Co1 Mn1 Ni1 Pd1 (Pmm2, orthorhombic)
functional: revPBE
remark: another spin order may be lower
total magnetic moment: 6.30 μB per formula unit

orthorhombic perovskite cesium strontium chloride
functional: PBE
total magnetic moment: 0.00 μB per formula unit

Ta4CoGe (P4/mcc)
functional: r²SCAN
total magnetic moment: 0.00 μB per formula unit

MgAl2Se4 (P-42m)
functional: r2SCAN+rVV10
total magnetic moment: 0.00 μB per formula unit

barium yttrium oxide (Pnma, orthorhombic)
functional: HSE06
total magnetic moment: 0.00 μB per formula unit

Al2 Bi1 S4 (P4/nnc, tetragonal)
functional: r²SCAN
total magnetic moment: 0.00 μB per formula unit

Ca43Sc6Al17 (P1)
functional: r²SCAN
total magnetic moment: 0.00 μB per formula unit

MnGe2SSe2 (Imm2)
functional: revPBE0
remark: another spin order may be lower
total magnetic moment: 5.00 μB per formula unit

Ag1 Gd1 O1 S1 (P4/nmm, tetragonal)
functional: PBEsol
remark: another spin order may be lower
total magnetic moment: 7.0 μB per formula unit

CsCl-type SiCo
functional: PBEsol
total magnetic moment: 0.54 μB per formula unit

C1 O6 Se1 Sr2 (P2₁/m, monoclinic)
functional: PBEsol
total magnetic moment: 0.00 μB per formula unit

H2 La2 Se1 (P-3m1, trigonal)
functional: r²SCAN
total magnetic moment: 0.00 μB per formula unit

Mo1 Pt12 Rh3 (P4/mmm, tetragonal)
functional: r²SCAN
total magnetic moment: 3.06 μB per formula unit

Br6 K1 Np1 Tl2 (P2₁/c, monoclinic)
functional: r2SCAN+U
total magnetic moment: 4.0 μB per formula unit

Ti9Pt7N2 (Pm-3m)
functional: PBEsol
remark: the magnetic order is undecided
total magnetic moment: 1.11 μB per formula unit

Cl1 Eu2 F2 H1 (Pmn2₁, orthorhombic)
functional: r²SCAN
total magnetic moment: 14.00 μB per formula unit